Simulation summary

According to DFT (r2SCAN), CoNiBeSi in P4mm has a conventional cell volume of 38.64 Å³ and a number of atoms in the cell of 4.
According to r2SCAN+rVV10, Ag2SiTeS4 in P1 has a volume of the conventional unit cell (Z = 1) of 174.0 Å³ and a volume per atom of 21.75 Å³.
At the DFT (LDA) level, YPtGe in P6_3mc shows a cell volume V (6 atoms) of 112.6 Å³ and a volume per atom of 18.76 Å³.
According to DFT (LDA), Ge5Si3 in Cm has a cell volume (16 atoms) of 334.1 Å³.
According to DFT-PBEsol, AgCu2PS4 in Pmn21 has a volume of the conventional unit cell (Z = 2) of 286.6 Å³ and a volume per atom of 17.91 Å³.
At the r2SCAN+U level, Ba4MnO5 in P-1 shows a cell volume (Z = 2) of 386.4 Å³.
According to MACE-MPA-0 (machine-learned potential), MoCu4 in I4/m has a unit cell volume of 128.2 Å³ and a number of formula units Z of 2.
According to DFT (r2SCAN), Sr4PdAu3Zn4 in Pm has a cell volume of 279.1 Å³ and a number of atoms in the cell of 12.